Simulation summary

formula & symmetry & system & functional & mean frequency-normalised phonon linewidth at 300 K from HSE06 Boltzmann transport [%] & coherence (tunnelling) conductivity normalised to total κ$_{L}$ at 300 K (HSE06 + BTE) [%] \\
\hline
rhombohedral CaVO$_{2}$ & R$\bar{3}$m, #166 & temperature: 300 & Boltzmann equation in the hybrid HSE06 & 0.80 & 0.43 \\
monoclinic MnSb$_{4}$O$_{12}$ & P2, #3 & temperature: 300 & Boltzmann equation in the hybrid HSE06 & 1.74 & 4.92 \\